Computed values

According to hybrid DFT (HSE06), InAl5As6 (C222) has a unit cell volume of 570.0 Å³ and a number of atoms in the cell of 24.

At the r2SCAN+rVV10 level, NaSbBr4 (P2/c) shows a unit cell volume of 377.9 Å³, a number of atoms in the cell of 12 and a volume per atom of 31.49 Å³.

At the DFT (LDA) level, Ga6As5Sb (P3m1) shows a unit cell volume (12 atoms) of 278.7 Å³ and a volume per atom of 23.22 Å³.

At the DFT-PBEsol level, CoAg (R-3m) shows a unit cell volume (hexagonal axes) of 82.51 Å³, a number of atoms in the cell of 6 and a volume per atom of 13.75 Å³.

At the DFT-PBEsol level, Nb4Co5Ni3 (Pm) shows a unit cell volume of 147.4 Å³, a number of formula units Z of 1 and a volume per atom of 12.29 Å³.

At the DFT (LDA) level, MgCdSSe (P4/mmm) shows a unit cell volume (4 atoms) of 78.65 Å³ and a volume per atom of 19.66 Å³.

According to DFT-PBEsol, TiCoAl2 (Pmn21) has a unit cell volume of 108.7 Å³, a number of formula units Z of 2 and a volume per atom of 13.59 Å³.

According to vdW-DF2, pentaniobium trisilicide (Nb5Si3) (I4/mcm) has a unit cell volume of 545.9 Å³ and a number of atoms in the cell of 32.

According to SevenNet-l3i5 (machine-learned potential), Ru4Rh2CoIrAl8 (Cmmm) has a unit cell volume (32 atoms) of 432.0 Å³.

At the DFT-PBEsol level, Hf4Ta3MoGe4 (Pm) shows a unit cell volume (12 atoms) of 210.6 Å³.

At the r2SCAN+rVV10 level, SrCaPt2Al6 (Amm2) shows a unit cell volume of 401.0 Å³ and a number of formula units Z of 2.

At the DFT (r2SCAN) level, Ba3InAs3 (Pnma) shows a unit cell volume of 953.1 Å³ and a number of atoms in the cell of 28.

At the DFT (r2SCAN) level, Na6GaAs3 (P-1) shows a unit cell volume of 975.6 Å³, a number of formula units Z of 4 and a volume per atom of 24.39 Å³.

At the PBE+D3(BJ) level, CaFCl (P63/mmc) shows a unit cell volume of 109.3 Å³ and a number of formula units Z of 2.

At the DFT-PBE level, CdMnSe2 (P-3m1) (remark: not the ground state) shows a unit cell volume of 88.46 Å³, a number of formula units Z of 1 and a volume per atom of 22.12 Å³.

At the MS2 level, Pb2Nb2O3(SeO3)4 (C2/c) shows a unit cell volume of 1448 Å³ and a number of atoms in the cell of 92.

At the DFT-PBEsol level, Si5C3Ge2 (I-4m2) shows a unit cell volume of 276.0 Å³, a number of atoms in the cell of 20 and a volume per atom of 13.80 Å³.

According to DFT (r2SCAN), MgCd2Sc6In3 (C2/m) has a unit cell volume (Z = 2) of 532.5 Å³.

At the r2SCAN+rVV10 level, GdSc30NbTe16S32 (P1) shows a unit cell volume of 1992 Å³ and a number of atoms in the cell of 80.

According to DFT (r2SCAN), molybdenum trioxide-II (P21/m) has a unit cell volume (8 atoms) of 103.9 Å³.

According to vdW-DF, CaVAsO6 (Cm) has a unit cell volume (Z = 2) of 270.9 Å³.

At the DFT (r2SCAN) level, YTiAu2Ge2 (P3m1) shows a unit cell volume (Z = 1) of 114.2 Å³.

At the DFT (r2SCAN) level, UGeS (P4/nmm) (remark: doubtful) shows a unit cell volume of 127.0 Å³, a number of atoms in the cell of 6 and a volume per atom of 21.17 Å³.

According to hybrid DFT (HSE06), CdGa2Se2Te2 (C2) has a unit cell volume of 413.7 Å³ and a number of atoms in the cell of 14.